{"formula": "Ta2NiRuSn2", "sg": "I-42d, tetragonal", "xc": "r2SCAN+SOC", "remark": "The undoped crystal's own electrons and holes change the coefficient by 10 μV/K or more up to 10¹⁹ per cm³ at 600 K and up to 10²⁰ at 900 K, and the second set's often at heavier doping and lower temperature too. Those values, of which some even have their sign reversed, hang on the gap, and on giving electrons and holes the same relaxation time. HSE06 gives these bands a gap of 0.64 eV", "relaxation-time-normalized electrical conductivity of the undoped crystal at 300 K [×10¹⁸ per Ω m s]": 0.00046, "relaxation-time-normalized electrical conductivity of the undoped crystal at 600 K [×10¹⁸ per Ω m s]": 0.074, "relaxation-time-normalized electrical conductivity of the undoped crystal at 900 K [×10¹⁸ per Ω m s]": 0.57}
{"formula": "Na2CrF4", "sg": "P2_1/c, monoclinic", "xc": "r2SCAN+U", "Na phonon band center [cm-1]": 191, "Cr phonon band center [cm-1]": 244, "F phonon band center [cm-1]": 262}
{"formula": "SrHfF6", "sg": "Cmme, orthorhombic", "xc": "r²SCAN", "energy above the ground-state hull [meV atom⁻¹]": 0.0, "cohesive energy per atom [eV/atom]": 5.86, "D_calc [g/cm3]": 5.79, "formation energy per atom including spin-orbit coupling [eV/atom]": -4.181}
{"formula": "(1 0 0) KInTe2 surface", "sg": "I4/mcm, tetragonal", "case": "4.3 Å thick film", "xc": "r²SCAN", "E_vac − E_CBM [eV]": 3.30}
{"formula": "Li3Lu2ScPt3Pb3", "sg": "Imm2, orthorhombic", "xc": "PET-OMAD-S (machine-learned potential)", "lowest Γ-point phonon frequency excluding acoustic modes (imaginary reported as negative) [cm-1]": 32.67}
{"formula": "SrCaZn10", "sg": "Pmmm", "xc": "r²SCAN", "unscreened Drude plasma frequency ħω_p [eV]": 5.82, "smallest principal value of unscreened ħω_p [eV]": 5.25, "energy of the lowest-lying plasmon [eV]": 11.55, "plasmonic figure of merit −ε′/ε″ at 633 nm": 0.20, "solar energy absorption of an opaque layer [%]": 32, "daylight transmission at 10 nm thickness [%]": 17}
{"formula": "Co2Ni3Ir", "sg": "Cmmm, orthorhombic", "xc": "r²SCAN", "ρ × λ (worst axis) [×10⁻¹⁶ Ω m²]": 12.2, "transport spin polarisation [%]": 47}
{"formula": "junction between Ge and ZnS0.125Se0.625Te0.25, pseudomorphic on Ge(110)", "xc": "HSE06+SOC", "remark": "this method failed a lab check: barrier for electrons", "conduction band offset Ec(ZnS0.125Se0.625Te0.25) − Ec(Ge) [eV]": 0.100}
{"formula": "monoclinic SrNb2O6", "case": "Ti replacing Nb (TiNb), 4e Wyckoff site, (x, y, z) = (0.48, 0.03, 0.36)", "xc": "r2SCAN with HSE06 band edges", "number of unpaired electrons in the +2 charge state": 1, "number of unpaired electrons in the +1 charge state": 0.00, "number of unpaired electrons in the -1 charge state": 0.00}
{"formula": "ZnV2O6", "sg": "P-1, triclinic", "case": "electron carriers", "xc": "HSE06+SOC", "(PF/τ)_max (300 K) [×10¹⁰ W/(m K² s)]": 11, "(PF/τ)_max (600 K) [×10¹⁰ W/(m K² s)]": 20, "(PF/τ)_max (900 K) [×10¹⁰ W/(m K² s)]": 23}
{"formula": "MgTl2HfTe4", "sg": "P4_2/mcm, tetragonal", "xc": "GGA-PBEsol", "density of states within about 0.4 eV of the Fermi energy [states/eV per atom]": 0.272, "ΔE relative to the I-42m configuration [meV atom⁻¹]": 69.91}
{"formula": "LiUBr4", "sg": "C2/m, monoclinic", "xc": "HSE06", "theoretical energy band gap [eV]": 2.21}